Simulation summary

Sn₂GeO₆ (P4₂/mnm) / r²SCAN / magnetic moment per formula unit: 0.00 μB